Calculated properties

Within r2SCAN0, alpha-NaFeO2-type KBiSe2 is found to have a cell volume (hexagonal axes) of 361.9 Å³ and a number of atoms in the cell of 12.

Within HSE06 hybrid DFT, Ca4 Cl6 O1 (space group P6_3mc) is found to have a cell volume (Z = 2) of 492.4 Å³ and a volume per atom of 22.38 Å³.

B2 PdAl (space group Pm-3m) was studied in DFT (PBEsol), where its cell volume equals 28.28 Å³ and its number of atoms in the cell equals 2.

baddeleyite-type TaON was studied in r2SCAN meta-GGA, where its cell volume (Z = 4) equals 127.9 Å³ and its volume per atom equals 10.66 Å³.

Au2 La1 (space group P6/mmm) was studied in r2SCAN meta-GGA, where its cell volume (3 atoms) equals 73.25 Å³.

Within r2SCAN meta-GGA, C1 S1 Sc2 (space group R-3m) is found to have a cell volume (hexagonal axes) of 183.1 Å³ and a number of formula units Z of 3.

Al2 In4 N1 Sb5 (space group Pm) was studied in rev-vdW-DF2, where its cell volume (12 atoms) equals 363.1 Å³.

Hf6 Li7 Mg1 N12 Sc1 (space group C2) was studied in r2SCAN meta-GGA, where its cell volume equals 568.6 Å³, its number of atoms in the cell equals 54 and its volume per atom equals 10.53 Å³.

F5 K2 Mn1 (space group P-1) was studied in DFT (PBEsol), where its cell volume equals 257.4 Å³ and its number of formula units Z equals 2.

Nb8Re (space group I4/mmm) was studied in GFN1-xTB (tight binding), where its cell volume (Z = 2) equals 332.2 Å³ and its volume per atom equals 18.45 Å³.

Cr2 Mn7 Sc3 (space group C2) was studied in r2SCAN meta-GGA, where its cell volume equals 405.8 Å³ and its number of formula units Z equals 2.

Within r2SCAN meta-GGA, Ca2 N5 Y3 Zn2 (space group I4/mmm) is found to have a cell volume of 361.4 Å³ and a number of atoms in the cell of 24.

Ni1 Ta2 Ti3 (space group R-3m) was studied in MACE-MPA-0 (machine-learned potential), where its cell volume (hexagonal axes) equals 287.6 Å³ and its number of atoms in the cell equals 18.

Within SevenNet-l3i5 (machine-learned potential), HfTi3S7O (space group Amm2) is found to have a cell volume of 468.7 Å³ and a number of atoms in the cell of 24.

Within SevenNet-l3i5+D3(BJ) (machine-learned potential), CH3SiNO (space group Pnma) is found to have a cell volume (28 atoms) of 404.9 Å³.

Within DFT-LDA, fluorite TiO2 (space group Fm-3m) is found to have a cell volume (Z = 4) of 106.6 Å³.

Within r2SCAN meta-GGA, Hf1 K2 Mg1 O4 (space group P2/m) is found to have a cell volume (Z = 1) of 108.3 Å³.

Ca6 Cd2 N1 (space group Fm-3m) was studied in r2SCAN meta-GGA, where its cell volume equals 1030 Å³, its number of atoms in the cell equals 36 and its volume per atom equals 28.61 Å³.

Cu3 Rh1 Y2 (space group Fmmm) was studied in r2SCAN meta-GGA, where its cell volume (48 atoms) equals 885.6 Å³.

Within DFT (PBEsol), C1 Ge3 Sn4 (space group P-4m2) is found to have a cell volume (8 atoms) of 199.9 Å³.

SrIn2TiO6 (space group R32) was studied in BLYP, where its cell volume (hexagonal axes, Z = 3) equals 438.4 Å³.

Hg1 Li2 S1 Se3 Sn1 (space group Cm) was studied in r2SCAN meta-GGA, where its cell volume equals 405.3 Å³ and its number of formula units Z equals 2.

Within r2SCAN+rVV10, BiCuW2O8 (space group C2/m) is found to have a cell volume (Z = 4) of 624.5 Å³.

Cd1 Te4 Zn3 (space group P-43m) was studied in PBEsol+D3(BJ), where its cell volume equals 232.7 Å³, its number of formula units Z equals 1 and its volume per atom equals 29.09 Å³.

Within PBE+D3(BJ), Ga2TeSe (space group P3m1) is found to have a cell volume of 435.0 Å³ and a number of formula units Z of 4.

Within r2SCAN meta-GGA, MoRh5 (space group P-62m) is found to have a cell volume of 83.52 Å³ and a number of atoms in the cell of 6.

Within TPSS, C2 Nb3 V1 Zn2 (space group P3m1) is found to have a cell volume (8 atoms) of 111.7 Å³ and a volume per atom of 13.97 Å³.

Within r2SCAN+rVV10, Al1 In1 S2 (space group I-42d) is found to have a cell volume of 386.4 Å³ and a number of formula units Z of 4.

TaI4 (space group P4/mcc) was studied in DFT (PBEsol), where its cell volume equals 440.2 Å³ and its number of atoms in the cell equals 10.

NiAs-type BaO was studied in r2SCAN meta-GGA, where its cell volume equals 82.09 Å³ and its number of atoms in the cell equals 4.

Within r2SCAN meta-GGA, Ge3 Hf5 (space group P6_3/mcm) is found to have a cell volume of 303.4 Å³ and a number of atoms in the cell of 16.

Au1 Ni1 Sn8 (space group C222) was studied in SevenNet-l3i5 (machine-learned potential), where its cell volume (Z = 2) equals 496.1 Å³ and its volume per atom equals 24.81 Å³.